r2SCAN predicts that MgPd8Cu2 (space group C2/m, monoclinic) has a CIELAB lightness L* of 84, a colour parameter a* of 0.00, a colour coordinate b* of 4 and a C*ab of 4.
r2SCAN gives Au7Zn (space group Fm-3m, cubic) a CIELAB lightness L* of 85, a colour parameter a* of 14, a colour coordinate b* of 20 and a C*ab of 24.
r2SCAN predicts that MgCrNi6 (space group P4/mmm, tetragonal) has a CIELAB lightness L* of 88, a colour parameter a* of 1, a colour coordinate b* of 5 and a C*ab of 5.
r2SCAN predicts that Ti3Pd12Zn (space group P4/mmm, tetragonal) has a CIELAB lightness L* of 84, a colour parameter a* of 4, a colour coordinate b* of 3 and a C*ab of 5.
r2SCAN predicts that Sc3OS (space group Cmcm, orthorhombic) has a CIELAB lightness L* of 74, a colour parameter a* of -3, a colour coordinate b* of 12 and a C*ab of 12.
r2SCAN gives Ba2Ca6Rh (space group Fm-3m, cubic) a CIELAB lightness L* of 79, a colour parameter a* of -5, a colour coordinate b* of 4 and a C*ab of 6.
r2SCAN predicts that AgAu3Zn (space group P-1, triclinic) has a CIELAB lightness L* of 92, a colour parameter a* of -2, a colour coordinate b* of 20 and a C*ab of 20.
r2SCAN gives Sm-type Dy a CIELAB lightness L* of 79, a colour parameter a* of 1, a colour coordinate b* of -1 and a C*ab of 2.
r2SCAN gives V6AlAs (space group Pm-3, cubic) a CIELAB lightness L* of 81, a colour parameter a* of 1, a colour coordinate b* of -1 and a C*ab of 2.
r2SCAN predicts that Y2Au4Al (space group R-3m, rhombohedral) has a CIELAB lightness L* of 76, a colour parameter a* of 1, a colour coordinate b* of 6 and a C*ab of 6.
r2SCAN gives Ti4InC2Se (space group P-6m2, hexagonal) a CIELAB lightness L* of 75, a colour parameter a* of 1, a colour coordinate b* of 8 and a C*ab of 8.
r2SCAN predicts that CaIrPdSi2 (space group I-4m2, tetragonal) has a CIELAB lightness L* of 77, a colour parameter a* of 5, a colour coordinate b* of 8 and a C*ab of 9.
r2SCAN gives Y3Rh4Zn (space group P4/mmm, tetragonal) a CIELAB lightness L* of 74, a colour parameter a* of 4, a colour coordinate b* of 11 and a C*ab of 12.
r2SCAN+rVV10 gives In3Se2 (space group Fdd2) a CIELAB lightness L* of 78, a colour parameter a* of 3, a colour coordinate b* of 2 and a C*ab of 4.
r2SCAN predicts that ScZr12Al3 (space group P4/mmm, tetragonal) has a CIELAB lightness L* of 80, a colour parameter a* of 0.00, a colour coordinate b* of 2 and a C*ab of 2.
r2SCAN gives Y2Zn3In3 (space group Pmmm, orthorhombic) a CIELAB lightness L* of 87, a colour parameter a* of -1, a colour coordinate b* of 1 and a C*ab of 1.